Within WC, MgLa2Zn intermetallic (space group #225) is found to have a conventional cell volume of 436.2 Å³, a number of formula units Z of 4 and a volume per atom of 27.26 Å³.

the scandium ruthenium silicide ScRu2Si2 (space group #139) was studied in r2SCAN, where its volume of the unit cell (Z = 2) equals 156.7 Å³.

Nd2O2(O2) (space group #12) was studied in r2SCAN, where its unit cell volume equals 175.1 Å³ and its number of atoms in the cell equals 12.

Sc4NbC4 (space group C2/m) was studied in r2SCAN, where its unit cell volume equals 499.0 Å³ and its number of formula units Z equals 4.

Within r²SCAN+SOC, In4Al2PSb5 (space group P3m1) is found to have a volume of the conventional unit cell (12 atoms) of 379.0 Å³ and a volume per atom of 31.58 Å³.

beta1-NdMg3 was studied in r²SCAN+rVV10, where its unit cell volume (Z = 4) equals 402.1 Å³.

Within TM, V (space group Fddd) is found to have a unit cell volume (8 atoms) of 107.8 Å³.

HfPbBi (space group Fddd) was studied in r2SCAN, where its unit cell volume (48 atoms) equals 1275 Å³ and its volume per atom equals 26.57 Å³.

CaSn2Ge2O9 (space group #5) was studied in PBEsol, where its cell volume (Z = 2) equals 380.0 Å³.

τ-boride Nb2Co21B6 was studied in r2SCAN, where its conventional cell volume equals 1143 Å³ and its number of formula units Z equals 4.

NbW3 intermetallic (space group #131) was studied in optB88-vdW, where its unit cell volume equals 134.4 Å³, its number of atoms in the cell equals 8 and its volume per atom equals 16.80 Å³.

Within r²SCAN+rVV10, MgCdSeS (space group #156) is found to have a volume of the conventional unit cell of 101.7 Å³ and a number of formula units Z of 1.

Within PBE, CuAu-ordered InGaSb2 (space group P-4m2) is found to have a volume of the conventional unit cell of 132.8 Å³, a number of atoms in the cell of 4 and a volume per atom of 33.20 Å³.

Within r2SCAN, K2Na2Sm4Ta2O13 (space group #15) is found to have a volume of the conventional unit cell (Z = 4) of 1378 Å³ and a volume per atom of 14.98 Å³.

Within vdW-DF-C09, GaBNSb (space group #25) is found to have a unit cell volume (8 atoms) of 132.5 Å³ and a volume per atom of 16.57 Å³.

LaGdY2Bi2 intermetallic (space group #12) was studied in PBEsol, where its cell volume V equals 348.5 Å³ and its number of formula units Z equals 2.

fcc titanium was studied in PBEsol, where its unit cell volume equals 67.09 Å³ and its number of atoms in the cell equals 4.

TaVNb2W2C6 (space group #38) was studied in PBEsol, where its volume of the unit cell equals 249.6 Å³ and its number of atoms in the cell equals 24.

Within HSE06+D3, CdZnTe2 (space group I-42d) is found to have a volume of the conventional unit cell of 485.3 Å³, a number of formula units Z of 4 and a volume per atom of 30.33 Å³.

Within HISS, the palladium platinum silicide PdPtSi2 (space group #31) is found to have a volume of the unit cell of 116.9 Å³ and a number of formula units Z of 2.

Within PBEsol, HfCu2In intermetallic (space group #225) is found to have a unit cell volume (16 atoms) of 251.4 Å³.

TiNbRu4Rh2Al4 (space group C2/m) was studied in HSE06, where its volume of the unit cell equals 330.0 Å³, its number of formula units Z equals 2 and its volume per atom equals 13.75 Å³.

ZnAg3 intermetallic (space group #44) was studied in PBEsol, where its unit cell volume (8 atoms) equals 127.7 Å³.

Heusler LaAg2In was studied in PBE, where its conventional cell volume equals 381.4 Å³, its number of formula units Z equals 4 and its volume per atom equals 23.84 Å³.

Within SevenNet-l3i5 (machine-learned potential), HfZrCSi (space group #160) is found to have a unit-cell volume (hexagonal axes, 12 atoms) of 192.3 Å³.

Within PBEsol, the potassium lithium manganese oxide KLiMn3O6 (space group #5) is found to have a unit-cell volume of 255.8 Å³ and a number of formula units Z of 2.

Ga6AlN2P5 (space group #8) was studied in GFN1-xTB (tight binding), where its unit cell volume (Z = 2) equals 545.1 Å³.

B1 strontium selenide was studied in OFR2, where its volume of the conventional unit cell equals 239.0 Å³ and its number of formula units Z equals 4.

Within PBEsol, the gold yttrium sulfide AuYS2 (space group #156) is found to have a conventional cell volume (Z = 1) of 93.55 Å³.

Within r2SCAN, CsInS2 (space group I4/mcm) is found to have a volume of the conventional unit cell of 491.3 Å³ and a number of formula units Z of 4.

Within r2SCAN, the tungsten palladium silicide W4PdSi5 (space group #123) is found to have a volume of the conventional unit cell of 140.0 Å³ and a number of atoms in the cell of 10.

Within PBE, the cesium dysprosium vanadium sulfide Cs4DyV3S9 (space group #146) is found to have a volume of the unit cell (hexagonal axes, Z = 3) of 1493 Å³ and a volume per atom of 29.28 Å³.